Computed values

crystal & symmetry & case & method & remark & result & observed \\
\hline
Al$_2$GaPdIr$_2$Ti$_3$ & Amm2, no. 38 & - & LDA & - & electronic density of states near the Fermi level (within about 0.2 eV) 0.417 states/eV per atom & - \\
ZnTbCsSe$_3$ & Cmcm, no. 63 & evaluated at temperature T = 300 K & r²SCAN+rVV10 & - & cubic-to-harmonic force ratio in percent at classical thermal displacements 21; percent of heat-carrying phonon scattering due to four-phonon processes 14; percentage of lattice thermal conductivity from wave-like tunnelling 5 & - \\
Li2ZrSe2S & Immm & - & r2SCAN & - & avg. Bader charge (Li) 0.90 e; avg. Bader charge (Zr) 2.13 e; avg. Bader charge (Se) -1.26 e; avg. Bader charge (S) -1.41 e & - \\
TaIrO$_4$ & I4$_1$md, no. 109 & evaluated at temperature T = 300 K & r2SCAN & - & frequency at which the normalised accumulated lattice thermal conductivity for 100 nm crystallites reaches 50% 104 cm^-1; frequency at which the normalised accumulated lattice thermal conductivity for 100 nm crystallites reaches 90% 253 cm^-1 & - \\
Yb$_2$(C$_3$H$_2$O$_6$)$_3$·6H$_2$O & R32, no. 155 & - & r²SCAN+rVV10 & - & in-plane (ab) hole effective mass 3.9 m₀; hole effective mass along the c axis 2.4 m₀ & - \\
Mg$_{14}$CuCaO$_{16}$ & P4/mmm, no. 123 & - & r²SCAN shifted to the HSE06 gap & - & theoretical absorption onset energy minus bandgap 0.69 eV; direct absorption onset at α = 10 μm⁻¹ 3.12 eV; 589 nm absorption coefficient due to k-conserving transitions 0.00 per μm; ideal solar conversion efficiency of a 0.5 micron thick PV cell without phonon-assisted absorption 2.3 % & - \\
Sr2ZrIrO6 & I4/m & - & HSE06 & - & largest magnitude of the magnetisation integrated over one Ir-centred atomic sphere 0.51 μB & - \\
SiAs4Se8 & F-43m & at 300 K & r²SCAN+rVV10 & - & median phonon MFP for thermal transport 15 nm; v$_{median}$ of heat-carrying phonons 1.5 km/s; median relaxation time τ of the heat carriers 8.3 ps & - \\
Pd$_4$Hf$_3$Ge$_4$ & Immm, no. 71 & - & r2SCAN & - & bulk modulus B 165 GPa & - \\
Mn$_2$TlRbBr$_8$ & P-3, no. 147 & - & r²SCAN+U+rVV10 & - & manganese 3d band centre (filled states only, valence band top at zero) -3.19 eV; Br 4p electron count per atom (filled states) 5.5; bromine 4p band centre (filled states only, valence band top at zero) -1.88 eV & - \\
AuNi$_3$Sb$_8$ & R-3, no. 148 & - & r2SCAN & - & G 50.9 GPa; Young modulus 129 GPa; Poisson ratio 0.27; volumetric mass density 8.62 g/cm3; bulk modulus of elasticity 93.0 GPa; universal anisotropy index (5G_V/G$_R$ + K$_V$/K$_R$ − 6) 0.43 & - \\
Ga3PAsSb & Cm & - & LDA & doubtful: it includes the strain energy of another functional's geometry & ΔH$_f$ -0.3 eV atom⁻¹ & - \\
cubic LaAlO$_3$ (110)/cubic SrTiO$_3$ (110) stack & - & - & r²SCAN+rVV10 with HSE06 band edges & - & valence band offset of LaAlO$_3$ with respect to SrTiO$_3$ -0.132 eV; conduction band offset of LaAlO$_3$ with respect to SrTiO$_3$ 1.40 eV & the interface of SrTiO3 with LaAlO3: valence band offset = 0.35 eV (SrTiO3's edge is the higher, LaAlO3 film grown by molecular beam epitaxy on SrTiO3, core-level photoemission) \\
Ag2HgGeS4 & Pc & electrons & r²SCAN + SOC & The undoped crystal's own electrons and holes change the coefficient by 10 μV/K or more up to 10¹⁸ per cm³ at 900 K, and the second set's often at heavier doping and lower temperature too. Those values hang on the gap, and on giving electrons and holes the same relaxation time. r2SCAN usually makes a gap too narrow. HSE06 gives these bands a gap of 1.54 eV & peak τ-scaled power factor σS²/τ at 300 K 1.4 ×10¹⁰ W/(m K² s); peak τ-scaled power factor σS²/τ at 600 K 3.9 ×10¹⁰ W/(m K² s); peak τ-scaled power factor σS²/τ at 900 K 6.9 ×10¹⁰ W/(m K² s) & - \\
ordered AlAs$_{0.75}$Sb$_{0.25}$ & R3m, no. 160 & under uniaxial strain of +2% in the [0001] direction & r2SCAN & - & cell volume per atom 25 A^3/atom & - \\
InPt$_4$Ba & F-43m, no. 216 & neutral He in an interstitial position, simulation box of 24 atoms & TASK & - & electronic density of states near the Fermi level (within about 0.4 eV) 0.309 states/eV per atom & - \\